## orthorhombic BaNiO2 (space group No. 63), wavelength: 430, thickness: 400, diameter: 20, bias: 0.8, gap: HSE06, bands: semilocal, shift: -0.16
HSE06, with r2SCAN's spin-orbit correction and a shift set by hand results
remark: with an input set by hand
calculated energy gap of the photodiode's absorbing layer: 2.52 eV